| compound | space group | case | method | remark | result |
|---|---|---|---|---|---|
| ordered Rb<sub>2</sub>Se<sub>0.5</sub>Te<sub>0.5</sub> | R-3m | neutral antisite selenium on the tellurium sublattice (SeTe), periodic cell with 24 atoms | GW (G0W0@r2SCAN) | - | calculated widest gap near the Fermi level 3.126 eV; calculated gap between filled and empty levels 3.126 eV |
| NH<sub>4</sub>NaLi<sub>2</sub>(SO<sub>4</sub>)<sub>2</sub> | C2 | - | r2SCAN meta-GGA | - | mean Bader charge (Na) 0.91 e; mean Bader charge (Li) 0.91 e; mean Bader charge (N) -1.17 e; mean Bader charge (H) 0.51 e; mean Bader charge (S) 4.09 e; mean Bader charge (O) -1.47 e |
| SrCaPtAu | F-43m | - | r2SCAN meta-GGA | - | permittivity at 633 nm (ε1) 1.1; permittivity at 633 nm (ε2) 22 |
| Ba<sub>2</sub>SrIn<sub>2</sub>As<sub>4</sub> | C2/m | - | r2SCAN with spin–orbit coupling | The undoped crystal's own electrons and holes change the coefficient by 10 μV/K or more up to 10¹⁸ per cm³ at 600 K and up to 10¹⁹ at 900 K, and the second set's often at heavier doping and lower temperature too. Those values, of which some even have their sign reversed, hang on the gap, and on giving electrons and holes the same relaxation time. r2SCAN usually makes a gap too narrow. HSE06 gives these bands a gap of 0.73 eV | undoped Seebeck coefficient (300 K) -322 μV/K; undoped Seebeck coefficient (600 K) -183 μV/K; undoped Seebeck coefficient (900 K) -139 μV/K |
| Sr3Al11 | Immm | - | GGA-PBEsol | - | density of states within about 0.4 eV of the Fermi level 0.391 states/eV per atom |
| BaTa(PO<sub>4</sub>)<sub>2</sub> | C2/m | - | r2SCAN meta-GGA | - | energy above hull 72 meV/atom; cohesive energy 6.10 eV/atom; density 4.81 g/cm³; formation energy with spin-orbit coupling -2.805 eV/atom |
| Ba<sub>5</sub>AuV<sub>3</sub>O<sub>12</sub> | P6<sub>3</sub>/m | - | r2SCAN+U | - | magnetic moment 0.0 μB per atom |
| cubic AlP(110) grown on cubic Sc<sub>2</sub>O<sub>3</sub>(110) | - | - | r2SCAN+rVV10 | - | work of separation 1.07 J/m²; shortest distance across 1.76 Å; interface dipole 2.15 eV |
| La2CoO5 | Pnma | - | r2SCAN+U | - | nearest neighbours (Co–O) 1.75 Å; nearest neighbours (La–O) 2.34 Å |
| BaRh2GeP | I4mm | (103) surface, ending in Rh over P | r2SCAN meta-GGA | - | work function 3.7 eV |
| CaCuAs | P6<sub>3</sub>/mmc | 600 K | r2SCAN meta-GGA | - | cubic forces at classical thermal displacements percent of harmonic 29; four phonon percent of heat carrying phonons scattering 15; tunnelling percent of conductivity 6 |
| double perovskite Ba<sub>2</sub>ZnOsO<sub>6</sub> | - | - | r2SCAN meta-GGA | - | sizes of spin moments (with spin-orbit coupling, Os) 0.85 μB; net spin moment (with spin-orbit coupling) 1.92 μB per formula unit |
| Sc<sub>2</sub>IrGa<sub>3</sub> | P6<sub>3</sub>/mmc | - | r2SCAN meta-GGA | - | absorption of a small sphere in water (400 to 700 nm) 12 μm²/μm³; absorption of a small sphere in water (700 to 1350 nm) 3.7 μm²/μm³ |
| La<sub>2</sub>MgZn<sub>4</sub>Si<sub>3</sub> | P-4m2 | - | r2SCAN meta-GGA | - | quadrupole coupling size (Mg) 11.1 MHz; highest NQR line (Mg) 3.34 MHz |
| Ni<sub>24</sub>Pt<sub>5</sub> | I-43m | - | r2SCAN meta-GGA | - | sizes of spin moments (with spin-orbit coupling, Ni) 0.82 μB; sizes of spin moments (with spin-orbit coupling, Pt) 0.22 μB; net spin moment (with spin-orbit coupling) 19.16 μB per formula unit |
| CdSb<sub>2</sub>S<sub>3</sub>Br<sub>2</sub> | C2/m | - | r2SCAN+rVV10 | - | electrons per atom (filled shells, Cd 4d) 10; band centre from the valence band top (filled shells, Cd 4d) -7.86 eV; electrons per atom (filled shells, Sb 5s) 1.9; band centre from the valence band top (filled shells, Sb 5s) -7.93 eV; electrons per atom (filled shells, Sb 5p) 2.4; electrons per atom (filled shells, S 3p) 4.6 |
| YCu5Au7 | Imm2 | - | r2SCAN meta-GGA | - | formation energy -0.3 eV per atom |
| LiBa<sub>3</sub>TeF<sub>5</sub> | P4/nmm | - | r2SCAN meta-GGA | - | formation energy -3.5 eV per atom |
| Sc<sub>2</sub>FeGeC | P4/mmm | - | r2SCAN meta-GGA | - | permittivity at 633 nm (ε1) 3.7; permittivity at 633 nm (ε2) 14 |
| CePt<sub>4</sub>In | F-43m | - | r2SCAN meta-GGA | - | nearest neighbours (Pt–Pt) 2.68 Å; nearest neighbours (Ce–Pt) 3.16 Å; nearest neighbours (Pt–In) 3.16 Å |
| CrV<sub>2</sub>(PO<sub>4</sub>)<sub>3</sub> | C2/c | - | r2SCAN+U | - | formation energy -2.5 eV per atom |
| KNaGdTaO5 | P4/nmm | - | r2SCAN meta-GGA | - | rms displacement at 298 K (Ta, c) 0.067 Å; rms displacement at 298 K (Ta, perpendicular to c) 0.070 Å; rms displacement at 298 K (O, c) 0.117 Å; rms displacement at 298 K (O, perpendicular to c) 0.094 Å |
| Li<sub>8</sub>CeO<sub>6</sub> | R-3 | - | r2SCAN shifted to the HSE06 gap | - | refractive index at 589 nm (across c) 1.79; refractive index at 589 nm (along c) 1.84 |
| glassy SbSeS (atomic ratio Sb:Se:S = 40:36:24) | - | - | r2SCAN+rVV10 | a learned potential made the glass | density 4.755 g/cm³; Young's modulus 19.110 GPa; mean coordination 2.503; mean bond length 2.582 Å; formation energy -0.206 eV/atom |